DFT results

Crystal & Symmetry & Theory & Result \\
\hline
HfAl & #123 & PBE & cell volume V (2 atoms) 37.85 Å³ \\
Cs$_2$Ba$_3$(P$_2$O$_7$)$_2$ & #19 & HSE06 & unit cell volume 1657 Å³; number of atoms in the cell 92 \\
MgLaNO & #123 & r2SCAN+rVV10 & volume of the conventional unit cell 60.85 Å³; number of formula units Z 1 \\
Ir$_2$AuZn$_3$ & #10 & PET-OMAD-S (machine-learned potential) & cell volume V 83.18 Å³; number of atoms in the cell 6 \\
N2H2S3Cl4 & C2 & r2SCAN+D4 & cell volume V 488.2 Å³; number of atoms in the cell 22; volume per atom 22.19 Å³ \\
Ba$_6$Ni$_3$O$_{10}$ & #44 & r2SCAN & unit cell volume (38 atoms) 609.9 Å³ \\
boron arsenide (BAs) & #194 & GFN1-xTB (tight binding) & cell volume (Z = 2) 68.65 Å³; volume per atom 17.16 Å³ \\
BaCaBiBr & #166 & r2SCAN+D4 & unit cell volume (hexagonal axes, Z = 6) 945.5 Å³ \\
Rh$_2$Ni$_4$AlGe$_5$ & #139 & PET-OMat-S (machine-learned potential) & unit cell volume (24 atoms) 319.3 Å³ \\
CuAu-ordered AlInAs$_2$ & #115 & PBEsol & unit cell volume 101.6 Å³; number of formula units Z 1 \\
MgSe$_2$ & #58 & r2SCAN+rVV10 & unit cell volume (Z = 2) 137.4 Å³ \\
DyInI$_3$Br & #2 & r2SCAN+rVV10 & unit cell volume 478.8 Å³; number of formula units Z 2; volume per atom 39.90 Å³ \\
Au2SnSb & R-3m & PBEsol & volume of the conventional unit cell (hexagonal axes) 270.4 Å³; number of formula units Z 3 \\
EuGaSi & #194 & SevenNet-0 (machine-learned potential) & unit-cell volume (12 atoms) 268.8 Å³ \\
alpha-Bi2O2(SeO3) & Aem2 & PBEsol & unit-cell volume (64 atoms) 1017 Å³ \\
Mg3WPd12 & P4/mmm & EAM (force field) & unit-cell volume 256.7 Å³; number of atoms in the cell 16; volume per atom 16.04 Å³ \\